{"formula": "CsAgCl₂", "sg": "P4/nmm", "xc": "r²SCAN", "ρ [g/cm^3]": 4.09, "energy above the lowest-energy combination of other phases [meV per atom]": -7, "E_coh [eV/atom]": 3.01}
{"formula": "Sr5Ge3", "sg": "I4/mcm", "xc": "r²SCAN", "ρ [g/cm^3]": 4.14, "E_coh [eV/atom]": 3.24, "density of states at the Fermi energy [per eV per atom]": 0.249}
{"formula": "UCoB₄", "sg": "Pbam", "case": "spin-unpolarized", "xc": "r²SCAN", "ρ [g/cm^3]": 10.12, "E_coh [eV/atom]": 6.28, "density of states at the Fermi energy [per eV per atom]": 0.885}
{"formula": "CsRa₂LuS₄", "sg": "Cmmm", "xc": "r2SCAN+rVV10", "ρ [g/cm^3]": 5.83, "energy above the lowest-energy combination of other phases [meV per atom]": 66, "E_coh [eV/atom]": 4.77}
{"formula": "Rb₂Pb₂Te₃", "sg": "I2₁3", "xc": "r²SCAN", "ρ [g/cm^3]": 4.72, "energy above the lowest-energy combination of other phases [meV per atom]": 73, "E_coh [eV/atom]": 2.74}
{"formula": "BaSrBe4As4", "sg": "P4/mmm", "xc": "r²SCAN", "ρ [g/cm^3]": 4.86, "energy above the lowest-energy combination of other phases [meV per atom]": -5, "E_coh [eV/atom]": 3.81}
{"formula": "K₃BaCu₇S₆", "sg": "C2/m", "xc": "r²SCAN", "ρ [g/cm^3]": 4.08, "energy above the lowest-energy combination of other phases [meV per atom]": -8, "E_coh [eV/atom]": 3.79}
{"formula": "SrPdF6", "sg": "R-3m", "xc": "r2SCAN+rVV10", "ρ [g/cm^3]": 4.99, "E_coh [eV/atom]": 4.07}